Within BEEF-vdW, tetragonal Ag2CoBr4 (silver cobalt bromide) (I-42m) is found to have a cell volume of 464.1 Å³ and a number of atoms in the cell of 14.

Within PBEsol, hexagonal Laves phase NbCr2 is found to have a cell volume (Z = 4) of 162.3 Å³.

tetragonal V-W-Cu compound V3W5Cu2 (P4/nmm) was studied in r²SCAN, where its cell volume equals 1138 Å³ and its number of formula units Z equals 8.

Al3GaSb4 (P-43m) was studied in LDA, where its cell volume (8 atoms) equals 225.3 Å³.